Simulation summary

r²SCAN+U run on orthorhombic La3Cu2O7 in Cmcm finished: mass density = 7.11 g/cm^3
r2SCAN meta-GGA run on triclinic HfZr3O8 in P1 finished: Pugh's ratio B/G = 1.92, longitudinal acoustic velocity = 7.08 km/s, vt = 3.93 km/s, mean sound speed = 4.38 km/s, T_Debye = 580 K, glass limit of κ_lat = 1.6 W m-1 K-1
r²SCANh run on A15 V3Sn in Pm-3n finished: calculated smallest direct gap = 0.44 eV
r2SCAN meta-GGA run on hexagonal Ag5Au in P-62m finished: shortest Ag–Ag bond length = 2.89 Å, shortest Ag–Au bond length = 2.90 Å
r²SCAN+rVV10 run on triclinic C10H16N4O7Zn in P-1 finished: energy above hull (E_hull) = 89 meV/atom, atomisation energy per atom = 4.68 eV/atom, mass density = 1.77 g/cm^3
r2SCAN meta-GGA run on Nb3V2W2 in C2/m finished: modulus of rigidity (G) = 46.0 GPa, modulus of elasticity in tension = 129 GPa, Poisson ratio = 0.40, mass density = 11.1 g/cm^3, B = 211 GPa, Ranganathan–Ostoja-Starzewski anisotropy index = 1.1
r2SCAN meta-GGA run on hexagonal Y3Mg3Rh2Ga in P-62m finished: Drude plasma energy ħΩ_p = 3.41 eV, rms electron group velocity at EF = 4.05 ×10⁵ m/s, ρ0λ product = 18.4 ×10⁻¹⁶ Ω m², lowest plasma frequency ωp = 2.75 eV, ωp,max = 4.44 eV, product of bulk resistivity and mean free path (ρ0λ) along the optimal axis = 10.4 ×10⁻¹⁶ Ω m²
r²SCAN+D3(BJ) run on rhombohedral Ba2CaTa2O8 in R-3m (remark: doubtful: it includes the strain energy of another functional's geometry) finished: enthalpy of formation = -3.19 eV/atom
r2SCAN meta-GGA run on monoclinic Rb4Ge3B6O17 in Cc finished: n(B 2p) per atom summed over filled states = 1.1, B 2p-band center vs. VBM (occupied states) = -5.04 eV, n(O 2p) per atom summed over filled states = 5.0, O 2p-band center vs. VBM (occupied states) = -2.84 eV
HSE06 hybrid DFT run on hexagonal Zn2Sn3O8 in P6_3mc finished: calculated smallest direct gap = 3.36 eV, calculated SOC-corrected band gap = 3.29 eV, mass density = 6.46 g/cm^3, decomposition energy ΔEd (compound minus competing phases) = 80 meV/atom
r2SCAN meta-GGA run on Sr2CuPtO6 in I4/m finished: N(EF) with SOC = 0.31 per eV per atom
r2SCAN meta-GGA run on tetragonal Hf3GeO8 in I-42m, neutral O vacancy defect, 8i site at (0.21, 0.21, 0.41), O-rich conditions finished: formation energy = 4.41 eV
DFT (PBEsol) run on rhombohedral Ca4As2HBr in R-3m (remark: doubtful: two programs disagree under PBEsol) finished: refractive index difference ne − no = -0.125
r2SCAN meta-GGA run on trigonal Ba3ZnSb2O9 in P-3m1, absolute temperature 300 K finished: cubic anharmonicity of the forces at classical thermal amplitudes as a percentage of the harmonic term = 16, percentage share of four-phonon interactions in the scattering of heat-conducting phonons = 8, 100 × κC/(κP + κC) = 11
r²SCAN+rVV10 run on monoclinic LaPu2I6 in C2/m finished: N(EF) = 0.64 per eV per atom
r2SCAN meta-GGA run on LiCeCd6 in P4/mmm finished: ρλ figure of merit along the worst transport axis = 23.5 ×10⁻¹⁶ Ω m²
r2SCAN meta-GGA run on rhombohedral SbGaSe2Te in R3m (remark: doubtful: it includes the strain energy of another functional's geometry) finished: enthalpy of formation = -0.30 eV/atom
r2SCAN meta-GGA run on monoclinic Sr2UTiS6 in C2/m finished: enthalpy of formation = -1.93 eV/atom
r2SCAN meta-GGA run on tetragonal Ni9Zn2Al in P4/mmm finished: net spin moment = 0.32 μ_B/atom
r²SCAN+rVV10 run on Ba5P2O2 in Fmmm finished: mean atomic volume = 30.9 Å³ per atom
HSE06 hybrid DFT run on orthorhombic BaZrF6 in Cmme, F vacancy defect, 16o position, fractional coordinates 0.19, 0.13, 0.75 finished: (0/+) defect level above the top of the valence band = 7.92 eV, (0/+) defect level below the bottom of the conduction band = 0.80 eV, (-/0) defect level above the top of the valence band = 8.45 eV
r²SCAN+rVV10 run on Ag4SnTe5 in I4/m finished: ρλ figure of merit along the worst transport axis = 17.8 ×10⁻¹⁶ Ω m²
r²SCAN+rVV10 with HSE06 band edges run on orthorhombic Ca2MgAs2 in Cmc2_1, substitutional Al impurity at the Mg site finished: (0/+) defect level above the top of the valence band = 1.87 eV, (0/+) defect level below the bottom of the conduction band = 0.02 eV
HSE06 hybrid DFT run on monoclinic Cu2Mn3O8 in C2/m finished: calculated VBM–CBM gap = 2.46 eV
r²SCAN+U run on cotunnite-type MnF2 finished: modulus of rigidity (G) = 29.3 GPa, modulus of elasticity in tension = 78.9 GPa, Poisson ratio = 0.34, mass density = 4.78 g/cm^3, B = 78.8 GPa, Ranganathan–Ostoja-Starzewski anisotropy index = 1.2; vs experiment: MnF2 (P42/mnm): density 3.98 g/cm³ (given as specific gravity); MnF2 (rutile, P42/mnm): shear modulus 31.65 GPa (300 K, Hill average of single-crystal constants, pulse ultrasonic), Poisson's ratio 0.343 (298 K, Hill average from single-crystal elastic constants, resonance), bulk modulus 88.8 GPa (300 K, adiabatic, Hill average of single-crystal constants, pulse ultrasonic)
BEEF-vdW run on tetragonal Sc3NbCo4 in P4/mmm finished: electronic DOS in a window of about ±0.2 eV centered on the Fermi energy = 0.625 states/eV per atom, spin polarisation near the Fermi level = 55.65 %, maximum spin magnetic moment on a single atom = 0.975 μ_B
r²SCAN with HSE06 band edges run on monoclinic Sn(SO3)2 in P2_1/c, Sn interstitial, in the growth regime where the defect forms most readily (remark: further charges may be stable) finished: energy of formation for net charge +1 with the electron chemical potential at the VBM = 2.15 eV, energy of formation for net charge 0 with the electron chemical potential at the VBM = 3.71 eV
r2SCAN meta-GGA run on hexagonal TiPdNiAl in P-6m2, +2% (10-10) biaxial strain finished: energy relative to the unstrained structure = 9.104 meV/atom, average in-plane stress (tensile positive) = 4.995 GPa
r2SCAN meta-GGA run on Sc3TiGa12 in P4/mmm finished: C_abs/V of a small sphere in water (400–700 nm) = 10 μm²/μm³, C_abs/V of a small sphere in water (700–1350 nm) = 4.4 μm²/μm³
r2SCAN meta-GGA run on orthorhombic Sr2IrO5 in Pnma finished: Pugh's ratio B/G = 1.78, longitudinal acoustic velocity = 5.04 km/s, vt = 2.86 km/s, mean sound speed = 3.18 km/s, T_Debye = 397 K, glass limit of κ_lat = 1.1 W m-1 K-1
r²SCAN+rVV10 run on C12H23BrO3 in P-1 finished: enthalpy of formation = -0.28 eV/atom
r2SCAN meta-GGA run on cubic Ba2YRhO6 in Fm-3m finished: Curie temperature = 257 K, T_MFA = 328 K, TCW = 328 K, energy width of the spin-wave spectrum = 119 meV